hexagonal BaAgAs in P63/mmc by r²SCAN+rVV10 => mass density 6.49 g/cc, decomposition energy (negative if stable) -78 meV atom⁻¹, cohesive energy (E_coh) 3.77 eV atom⁻¹
MnRh2Pb4 in P4/mmm by r2SCAN (remark: not the ground state) => mass density 11.82 g/cc, avg. NN distance r_NN 2.902 angstrom, lattice constant a 4.700 angstrom, c-axis length 6.926 angstrom, avg. NN distance at the Pb site (12 neighbors) 3.152 angstrom
a-Sn21.1Ga4.7W4.7Zn3O66.4 by r²SCAN+rVV10 (remark: a learned potential made the glass) => ρ 6.308 g/cc, E-modulus 100 GPa, average cation coordination number 5.42, average bond length 2.007 angstrom, formation energy relative to the pure elements -1.83 eV atom⁻¹
orthorhombic chromium diarsenide in Cmc21 by r2SCAN => mass density 7.299 g/cc, avg. NN distance r_NN 2.440 angstrom, lattice constant a 3.080 angstrom, lattice parameter b 11.42 angstrom, c-axis length 5.221 angstrom, closest interatomic contact involving chromium 2.470 angstrom
a-GeSbTeS (atomic ratio Ge:Sb:Te:S = 20:7:23:50) by r²SCAN+rVV10 (remark: a learned potential made the glass) => ρ 3.76 g/cc
amorphous Al₂O₃–La₂O₃–SiO₂ (48.7 mol% Al₂O₃, 28.3 mol% La₂O₃, 23 mol% SiO₂) by r²SCAN+rVV10 (remark: a learned potential made the glass) => ρ 4.288 g/cc, E-modulus 96.333 GPa, average cation coordination number 5.154, average bond length 2.094 angstrom, formation energy relative to the pure elements -3.394 eV atom⁻¹
rhombohedral Pb2HfZrO6 in R3 by PBEsol => mass density 7.864 g/cc, avg. NN distance r_NN 2.123 angstrom, lattice constant a 5.533 angstrom, average distance between Hf and its 6 nearest neighbours 2.084 angstrom, average distance between Zr and its 6 nearest neighbours 2.098 angstrom
amorphous AlN by r²SCAN+rVV10 (remark: a learned potential made the glass) => mass density 3.12 g/cc
monoclinic magnesium metasilicate in C2/m by r2SCAN => mass density 3.67 g/cc, decomposition energy (negative if stable) 252 meV atom⁻¹, cohesive energy (E_coh) 5.80 eV atom⁻¹; vs experiment: MgSiO3 (phase not stated): density = 3.192 g/cm³ (298 K)
trigonal AlSiCN in P3m1 by r²SCAN+rVV10 => mass density 3.25 g/cc, decomposition energy (negative if stable) 39 meV atom⁻¹, cohesive energy (E_coh) 6.23 eV atom⁻¹
triclinic Ag15ZnSiP15N32 in P1 by r²SCANh => mass density 6.23 g/cc
tetragonal Mg8Mn in I4/mmm by r2SCAN => mass density 2.13 g/cc